Mg2Pb2SnS5 (R3m), -2.4% uniaxial strain along [0001] by DFT-HSE06 → calculated direct band gap 1.073 eV, E_strained − E_unstrained 3.236 meV per atom, uniaxial stress (tension positive) -1.872 GPa
D019 Ti3In (P63/mmc), Pd substituting for In, 1 in 6 by DFT-PBEsol → D(E) averaged from about 0.4 eV below to about 0.4 eV above EF 1.327 states/eV per atom
Sr2Ni2Ir (C2/c) by DFT-r2SCAN → DOS(EF) 0.51 per eV per atom
Cu2ZrSe2S (C2/m) by DFT-r2SCAN (remark: without LO-TO splitting) → highest Γ-point phonon frequency 328 cm-1
Y2Cu2Sn (Cmmm) by DFT-r2SCAN → cell volume per atom 21.2 Å³/atom
Zn2AgCu (#119) by DFT-r2SCAN → DOS(EF) 0.22 per eV per atom
zircon-type hafnium(IV) silicate, nearest-neighbor Y_Hf–Y_Hf pair by DFT-HSE06 → acceptor level (0/−) above Ev 0.51 eV, acceptor level (0/−) below Ec 6.73 eV, double acceptor level (−/2−) above Ev 0.79 eV, double acceptor level (−/2−) below Ec 6.45 eV
TlSe-type KInS2 (I4/mcm) by DFT-r2SCAN → rms atomic displacement of potassium per Cartesian direction at 0 K 0.066 angstrom, rms atomic displacement of indium per Cartesian direction at 0 K 0.042 angstrom, rms atomic displacement of sulfur per Cartesian direction at 0 K 0.056 angstrom
C4H2Cl2N2 (P21/c) by r2SCAN+rVV10 shifted to the HSE06 gap → direct absorption edge (α = 1 μm⁻¹) 4.98 eV, calculated E_onset − Eg 0.09 eV, direct absorption edge (α = 10 μm⁻¹) 5.14 eV, optical absorption coefficient for vertical transitions at a wavelength of 589 nm 0.00 per μm, ideal solar conversion efficiency of a 0.5 micron thick PV cell without phonon-assisted absorption 0.0 %
BiAlRbH (#160) by DFT-r2SCAN → calculated electronic band gap 1.08 eV
Al3NbCN3 (#156) by PBEsol+DMFT → largest lasting magnetic moment of any d shell in the paramagnetic regime 0.118 μB, largest equal-time local magnetic moment of any d shell 1.645 μB, quasiparticle mass renormalization 1.065
NbN(100) (Fm-3m)/Zn2SnO4(001) (Imma) [spinel (100)] by r2SCAN+rVV10 → shortest film–substrate distance 2.15 angstrom, interface dipole (ID) -0.483 eV
LaNaSeS (#160) by r2SCAN+rVV10 → cell volume per atom 26.5 Å³/atom
SnCuAg2Te4 (#121) by r2SCAN+rVV10 (remark: metallic, and in good metals electrons carry most of the heat) → bulk-to-shear modulus ratio 4.14, longitudinal sound velocity 3.27 km s⁻¹, S-wave velocity VS 1.40 km s⁻¹, average elastic wave velocity vm 1.58 km s⁻¹, θD 151 K, theoretical minimum κL 0.35 W m⁻¹ K⁻¹
Ba3MgRhO6 (R-3c) by PBEsol+U (remark: without LO-TO splitting) → highest Γ-point phonon frequency 589 cm-1
Zn3IrSr (#129) by DFT-r2SCAN → stiffness matrix element C11 72.6 GPa, stiffness matrix element C12 54.4 GPa, stiffness matrix element C13 57.8 GPa, stiffness matrix element C33 164 GPa, stiffness matrix element C44 19.9 GPa, stiffness matrix element C66 64.8 GPa
Y4N2S3 (#58), Er_Y center, site 4g at 0.21 0.44 0 by r2SCAN with HSE06 band edges → number of unpaired spins in the +3 charge state (4f electrons not counted) 1, number of unpaired spins in the +2 charge state (4f electrons not counted) 0.00, number of unpaired spins in the 0 charge state (4f electrons not counted) 0.00
NICl (#14) by r2SCAN+rVV10 → convex hull distance ΔE_hull 37 meV per atom, cohesive energy 2.67 eV per atom, calculated density 3.08 g cm⁻³, formation energy with SOC -0.154 eV per atom
MgMn3SeSTe2 (Pm), on the lattice of MgCd3SeSTe2 by HSEsol → largest atomic spin magnetic moment 4.562 μB
Pt4IrRh5 (#123) by DFT-r2SCAN → interband contribution to ε2 at 3 eV 14, interband contribution to ε2 at 5 eV 4.1
Cd3Se2S (Cc), (010) surface, ending in Cd2SeS over Cd2SeS, from the bulk band edges by r2SCAN+rVV10 → surface ionization energy 6.10 eV
C16H16HgN2O8S2 (P-1) by r2SCAN+rVV10 → S quadrupolar coupling constant CQ (absolute value) 24.5 MHz, highest-frequency S NQR line 13.9 MHz
Pb3ZrTi2O9 (Pmm2), holes by HSE06 with spin–orbit coupling → maximum PF/τ at 300 K 6.8 ×10¹⁰ W/(m K² s), maximum PF/τ at 600 K 18 ×10¹⁰ W/(m K² s), maximum PF/τ at 900 K 31 ×10¹⁰ W/(m K² s)
Bi2TeS2 (#160) by r2SCAN+rVV10 → exfoliation energy (E_exf) 19.8 meV/Å², E_exf per atom 59 meV per atom, vacuum level difference between the two sides of the monolayer 0.87 eV, geometric thickness of one layer (without vdW radii) 6.82 angstrom